Computed values

* Sc2AuZn2 (Cm): DFT (r2SCAN) Sc 3d projected DOS at the Fermi level (states/eV per Sc atom) 0.98, Au 5d projected DOS at the Fermi level (states/eV per Au atom) 0.061, Zn 3d projected DOS at the Fermi level (states/eV per Zn atom) 0.012
* strontium platinum antimonide SrPtSb₂ (P2₁/m, no. 11): r2SCAN+rVV10 Sr 4d projected DOS at the Fermi level (states/eV per Sr atom) 0.16, Pt 5d projected DOS at the Fermi level (states/eV per Pt atom) 0.22, Sb 5s projected DOS at the Fermi level (states/eV per Sb atom) 0.042, Sb 5p projected DOS at the Fermi level (states/eV per Sb atom) 0.31
* intermetallic ZnGa₆Al (C2/m, no. 12): DFT (r2SCAN) Zn 3d projected DOS at the Fermi level (states/eV per Zn atom) 0.013, Ga 4s projected DOS at the Fermi level (states/eV per Ga atom) 0.073, Ga 4p projected DOS at the Fermi level (states/eV per Ga atom) 0.29, Al 3p projected DOS at the Fermi level (states/eV per Al atom) 0.23
* CaRh2Sn4 (Pnma): DFT (r2SCAN) Ca 3d projected DOS at the Fermi level (states/eV per Ca atom) 0.20, Rh 4d projected DOS at the Fermi level (states/eV per Rh atom) 0.30, Sn 5s projected DOS at the Fermi level (states/eV per Sn atom) 0.040, Sn 5p projected DOS at the Fermi level (states/eV per Sn atom) 0.24
* intermetallic Ba₂AuBi₃ (Pmm2, no. 25): r2SCAN+rVV10 Ba 5d projected DOS at the Fermi level (states/eV per Ba atom) 0.27, Au 5d projected DOS at the Fermi level (states/eV per Au atom) 0.058, Bi 6s projected DOS at the Fermi level (states/eV per Bi atom) 0.042, Bi 6p projected DOS at the Fermi level (states/eV per Bi atom) 0.44
* intermetallic CrRh₆Ga (P4/mmm, no. 123): DFT (r2SCAN) Cr 3d projected DOS at the Fermi level (states/eV per Cr atom) 0.83, Rh 4d projected DOS at the Fermi level (states/eV per Rh atom) 0.85, Ga 4s projected DOS at the Fermi level (states/eV per Ga atom) 0.11, Ga 4p projected DOS at the Fermi level (states/eV per Ga atom) 0.11
* LaCu9Si4 (I4/mcm): DFT (r2SCAN) La 5d projected DOS at the Fermi level (states/eV per La atom) 0.47, La 4f projected DOS at the Fermi level (states/eV per La atom) 0.059, Cu 3d projected DOS at the Fermi level (states/eV per Cu atom) 0.072, Si 3p projected DOS at the Fermi level (states/eV per Si atom) 0.25
* intermetallic Ti₅MoFe₄ (P4/mmm, no. 123): DFT (r2SCAN) Ti 3d projected DOS at the Fermi level (states/eV per Ti atom) 0.31, Mo 4d projected DOS at the Fermi level (states/eV per Mo atom) 1.30, Fe 3d projected DOS at the Fermi level (states/eV per Fe atom) 0.23